| crystal | space group | case | functional | remark | result | measured |
|---|---|---|---|---|---|---|
| Cu16Mg6Si7 | Fm-3m, no. 225 | - | GGA-PBEsol | - | net magnetization 0.00 μ_B/atom | - |
| BiCsSSe | R3m, no. 160 | - | r2SCAN+rVV10 | - | me* 0.22 m_e | - |
| C8H12CuN4O6V2 | P21/c | - | r2SCAN+rVV10 | - | average net Bader charge per Cu atom 1.19 e; average net Bader charge per V atom 2.24 e; average net Bader charge per C atom 0.54 e; average net Bader charge per O atom -1.01 e; average net Bader charge per N atom -1.32 e; average net Bader charge per H atom 0.11 e | - |
| Ag2SeO3 | P21/c | - | r2SCAN shifted to the HSE06 gap | - | photon energy hν at the 1 per micron onset of direct absorption 3.98 eV; computed optical absorption onset relative to Eg 0.64 eV; photon energy hν at the 10 per micron onset of direct absorption 4.41 eV; direct absorption coefficient at 589 nm 0.00 per μm; ideal solar conversion efficiency of a 0.5 micron thick PV cell without phonon-assisted absorption 0.2 % | - |
| stillwellite-type NdSiBO5 | P31, no. 144 | - | HSE06 | 4f levels left out | computed VBM–CBM gap 7.22 eV | - |
| InPS4 | I-4, no. 82 | substitutional Sn impurity at the In site (SnIn), in the growth environment that most promotes this defect | r2SCAN with HSE06 band edges | further charges may be stable | E_form (EF at midgap) 0.87 eV | - |
| PtMnGeO6 | P-31c, no. 163 | - | r2SCAN+U | - | absolute difference between majority- and minority-spin VBM energies 0.18 eV; E_CBM(opposite spin) − E_CBM 1.39 eV | - |
| BaOsGa3 | Pm-3m | - | r²SCAN | - | bare intraband plasma frequency ħω_p 2.92 eV; lowest plasmon energy ħω_pl 12.62 eV; onset of interband transitions 0.43 eV; solar absorptivity of the opaque material 62 %; daylight transmission at 10 nm thickness 35 %; mean interband ε″ (800–2500 nm) 7.1 | - |
| Ag5YbRa2S6 | C2/m, no. 12 | - | r²SCAN | - | density of states at the Fermi level with spin-orbit coupling 0.44 per eV per atom | - |
| Y2Ir3Ge | R-3m | - | r²SCAN | - | NN Ir–Ge separation 2.56 Å; NN Y–Ir separation 2.96 Å | - |
| Ca3GeSe4 | P4/mmm, no. 123 | - | GGA-PBEsol | - | single-crystal elastic constant C13 17.74 GPa; single-crystal elastic constant C33 125.9 GPa; single-crystal elastic constant C44 23.59 GPa; VRH Poisson's ratio 0.238; polycrystalline longitudinal sound velocity 4.854 km s⁻¹; isotropic aggregate VS 2.846 km s⁻¹ | - |
| monoclinic Bi2Rh | - | (001) face, Bi-terminated, with Bi and Rh beneath | r²SCAN | - | E_surf 0.76 J/m^2 | - |
| Sn4AgPd3Ca2 | P-4m2, no. 115 | - | r²SCAN | - | Bader volume averaged over Ca sites 15.4 Å^3; Bader volume averaged over Pd sites 24.7 Å^3; Bader volume averaged over Ag sites 22.5 Å^3; Bader volume averaged over Sn sites 24.9 Å^3 | - |
| hexagonal NbSi2 | - | - | LDA | - | density ρ 5.83 g/cm3; decomposition energy ΔEd (compound minus competing phases) -221 meV atom⁻¹; density of states at the Fermi level 0.38 per eV per atom | density 5.66 g/cm³ (C40) |
| La4YTe5 | I4/m | - | r2SCAN+rVV10 | - | density of electronic states at εF 0.68 per eV per atom | - |
| CaGeF | R-3m, no. 166 | T/K = 600 | r²SCAN | - | third- to second-order force ratio F3/F2 in percent at classical thermal displacements 27; percentage contribution of four-phonon processes to the scattering of heat-carrying phonons 13; percentage of κ_lat carried by phonon coherences 17 | - |
| PtCoMg4Ba2 | Amm2, no. 38 | superlattice period 1 + 1 | PBEsol+SOC | - | net magnetization 0.04 μ_B/atom | - |
| CsAsF6 | R-3 | - | r²SCAN | - | highest polar longitudinal optical phonon frequency 722 1/cm | - |
| CdHgSn2Se2 | Pccm | 1 + 1 superlattice | PET-OMat-S (machine-learned potential) | - | ΔEf -0.26 eV/atom | - |
| MgTi2MnIr2Ga2 | P-4m2 | - | r²SCAN | - | G-modulus 55.5 GPa; Young's modulus E 150 GPa; lateral contraction ratio ν 0.35; density ρ 9.86 g/cm3; bulk modulus 169 GPa; universal anisotropy index A^U 6.5 | - |
| SnNb6Ta | Pm-3, no. 200 | - | r²SCAN | - | density of states at the Fermi level with spin-orbit coupling 0.83 per eV per atom | - |
| ZnRbP | P-6m2, no. 187 | - | r2SCAN+rVV10 | - | ΔEf -0.55 eV/atom | - |
| Ta2CrS6 | C2/m, no. 12 | - | r²SCAN | - | density ρ 5.35 g/cm3; decomposition energy ΔEd (compound minus competing phases) 8 meV atom⁻¹; atomisation energy per atom 5.24 eV/atom; density of states at the Fermi level 0.27 per eV per atom | - |
| Pt3Rh4Mo | I4/mmm, no. 139 | - | r²SCAN | - | bulk modulus B 277 GPa | - |
| bixbyite In2O3 | Ia-3 | Mg on In's site next to a vacancy of In | PBE0 | Mg_In–v_In(+2) can rearrange into a lower defect; the host may rearrange around Mg_In–v_In(+2); the host may rearrange around Mg_In–v_In(+1) | (+/2+) thermodynamic transition level above the valence band edge 0.83 eV | - |
| BiYSe3 | R3m, no. 160 | - | r2SCAN+rVV10 | - | energy above the convex hull 36 meV atom⁻¹; atomisation energy per atom 4.28 eV/atom; density ρ 6.22 g/cm3; formation energy with SOC -1.228 eV/atom | - |
| Pd2Nb3 | I4/mmm, no. 139 | - | r²SCAN | elastically unstable | 11 component of the elastic stiffness tensor in Voigt notation 348 GPa; 12 component of the elastic stiffness tensor in Voigt notation 110 GPa; 13 component of the elastic stiffness tensor in Voigt notation 132 GPa; 33 component of the elastic stiffness tensor in Voigt notation 341 GPa; 44 component of the elastic stiffness tensor in Voigt notation 81.6 GPa; 66 component of the elastic stiffness tensor in Voigt notation -12.0 GPa | - |
| Cs2Cu(SeO4)2·4H2O | P21/c, no. 14 | - | r²SCAN | - | site-resolved magnetic moment (Cu) 0.73 μ_B | - |
| Zn2Cu3Ba | P6/mmm, no. 191 | - | r²SCAN | - | wavelength at the reflectance minimum 480 nm; R at the reflectance dip 42 % | - |
| Ca4RhIn3 | Pmm2 | - | GGA-PBEsol | doubtful: it relaxed to a cell whose proportions differ from the given one's by over 8% | ΔEf -0.43 eV/atom | - |
| perovskite NiKF3 | Pm-3m, no. 221 | - | r2SCAN+U | - | volume per atom 12.9 Å^3/atom | - |
| Nb3Ti3Sb2 | R32, no. 155 | - | r²SCAN | - | plasma frequency 3.22 eV; root-mean-square Fermi velocity 2.51 ×10⁵ m/s; product of resistivity and mean free path 12.7 ×10⁻¹⁶ Ω m²; minimum plasma energy ħω_p 3.16 eV; ωp,max 3.34 eV; product of bulk resistivity and mean free path (ρ0λ) along the optimal axis 11.5 ×10⁻¹⁶ Ω m² | - |